Simulation summary

Ba2CaWO6 (R-3) | DFT-r2SCAN | abs(CQ) for O: 0.159 MHz | highest-frequency O NQR line: 0.044 MHz
NaCdVO4 (Cmcm), p-type transport | HSE06 with spin–orbit coupling | Seebeck coefficient at 900 K and a carrier concentration of 1e+18 cm⁻³: 784 uV/K | Seebeck coefficient at 900 K and a carrier concentration of 1e+19 cm⁻³: 586 uV/K | Seebeck coefficient at 900 K and a carrier concentration of 1e+20 cm⁻³: 390 uV/K | Seebeck coefficient at 900 K and a carrier concentration of 1e+21 cm⁻³: 211 uV/K
CeTiF6 (Immm) | r2SCAN+U | electron DOS mass mde: 10 m_e | conduction-band effective DOS at room temperature: 8.2e+20 cm⁻³ | gap to the next-higher conduction band in the same spin channel: 0.00 eV | separation between the spin-up and spin-down conduction band minima: 0.64 eV | hole mass: 17 m_e | hole density-of-states effective mass: 8.7 m_e
InAl3Sb2As2 (R3m), biaxial ε∥ = -1.5%, (0001) plane | DFT-PBEsol | volume: 26.6 Å^3/atom
Si15O8N14 (Cmc21) | DFT-r2SCAN | net spin moment: 0.00 μB per atom
C7H5MnNO5 (P21/c) | DFT-HSE06 | calculated E_gap: 3.31 eV
NbW3 (Immm) | DFT-r2SCAN | minimum W–W interatomic distance: 2.75 Å | minimum niobium–tungsten bond distance d_min: 2.77 Å
Ba2CeBe2P4 (C2/m) | r2SCAN shifted to the HSE06 gap | nb(589 nm): 3.29 | real part of the refractive index for E ∥ c at 589 nm: 3.22 | index of refraction for 589 nm light polarized perpendicular to the bc-plane: 3.66